Compound; Space group; System; Method; Theoretical Eg [eV]
In2SnSe4; Pnma; -; HSE; 1.1
Mg₂HfZrRh₂Ga₂; P-4m2; P-4m2 ordered phase, 33% dissimilar pairs; r²SCAN; 0.0
Pb₃SnS₄; Cmmm; under an applied pressure of 6 GPa; GGA-PBEsol; 0.0
Cr₂TiTe₂Se₂; Cm; uniaxial strain ε = -0.5% along [100]; r²SCAN; 0.0